First-principles data

Crystal & Symmetry & System & Theory & Result \\
\hline
WMn2Al2Si4 & I4/mmm & double counting: fixed, bands: pbesol, kelvin: 600 & PBEsol+DMFT at 600 K with a fixed double counting, paramagnetic & DMFT gap in the paramagnetic phase 0.0 eV; m*/m_DFT from DMFT 1.40; DMFT-calculated electronic heat capacity coefficient per f.u. 9.5 mJ/(mol K²); largest long-lived local moment along one axis in paramagnetic DMFT 0.27 Bohr magnetons; maximum instantaneous local moment along a single axis (DMFT) 1.80 Bohr magnetons \\
WCo3 & P-6m2 & - & r2SCAN+DMFT at 600 K with a fixed double counting, paramagnetic & DMFT gap in the paramagnetic phase 0.0 eV; maximum instantaneous local moment along a single axis (DMFT) 1.57 Bohr magnetons; long-time local moment from DMFT 0.70 Bohr magnetons \\